Simulation summary

Sc2KRbP2O in I4mm was studied in DFT (r2SCAN), where its theoretical band gap equals 0.2 eV. Within DFT (r2SCAN), ZrMg3O5 in Pc is found to have a total magnetic moment per atom of 0.0 μB per atom. layered perovskite distrontium ruthenate was studied in PBE+D3, where its longitudinal sound velocity equals 6.22 km s⁻¹, its shear sound velocity equals 3.30 km s⁻¹ and its Debye characteristic temperature equals 459 K. In the lab, Sr2RuO4 (I4/mmm) shows a Debye temperature of 414 K (polycrystal, calorimetric). Within hybrid DFT (HSE06), an oxygen vacancy in Al40O60 glass (at.%) (arithmetic mean over sites) (remark: this method missed its lab check; a learned potential made the glass) is found to have an E_vert(+1→+2) referenced to the valence band maximum of 1.74 eV, a vertical defect level below E_c, charge state +1 to +2 of 3.72 eV, an E_vert(+1→0) referenced to the valence band maximum of 5.38 eV, a vertical defect level below E_c, charge state +1 to 0 of 0.09 eV, an E_vert(0→+1) referenced to the valence band maximum of 1.21 eV and a vertical defect level below E_c, charge state 0 to +1 of 4.25 eV. Within r2SCAN+rVV10, Ba2Pd4PtBi3 in P-4m2 is found to have an absorptive part of the interband relative permittivity at 3 eV of 7.6 and an absorptive part of the interband relative permittivity at 5 eV of 6.4. Within G0W0 with spin-orbit coupling, MgZnTeSe in R3m is found to have a theoretical band gap of 1.8 eV. Within DFT (r2SCAN), silver thioarsenate(010) surface in Pmn2_1 (terminated by 2 S over 2 Ag) is found to have a Δz of surface S (positive away from the slab center) of 0.11 angstrom. Within r2SCAN+rVV10, C9H10NO12Pr in P-1 is found to have a formation enthalpy of -1.1 eV/atom. Co3MnLa2P4 in P-4m2 was studied in hybrid DFT (HSE06), where its volume per atom equals 15 Å3/atom. AgPt4La in F-43m was studied in DFT (r2SCAN), where its volume per atom equals 19 Å3/atom. TlMnFe2Cl8 in P1 was studied in r2SCAN+U+rVV10, where its modulus of the Mn atomic spin moment with SO coupling equals 4.39 μ_B and its total spin mag. moment incl. SO coupling equals 4.00 μB per formula unit. Within DFT (r2SCAN), Zn2CuTa in P4mm is found to have a volume per atom of 14 Å3/atom.